Q: What does DFT-r2SCAN give for O on As's site next to Zn on Ga's site in zinc-blende GaAs (space group F-43m)?
A: The lowest energy found relative to the nearest pair (charge 0, 4.7 Å apart) is 0.49 eV.

Task: estimate the r2SCAN+D3(BJ) result for BrCN (space group Pmmn, no. 59) (at p = 8 GPa).
Answer: volume 15.8 Å³ per atom